Simulation summary

According to r2SCAN+rVV10, K3AuO (space group Pm-3m) has an elastic constant (C11) of 53.1 GPa, an elastic constant (C12) of 8.8 GPa and an elastic constant (C44) of 9.8 GPa.

At the r2SCAN+U level, monoclinic Mg2 Mn1 O8 Ta2 (space group C2/c) shows an elastic constant (C44) of 80.6 GPa, an elastic constant (C55) of 58.7 GPa, an elastic constant (C66) of 53.3 GPa, an elastic constant (C15) of 13.7 GPa, an elastic constant (C25) of 2.9 GPa and an elastic constant (C35) of 23.3 GPa.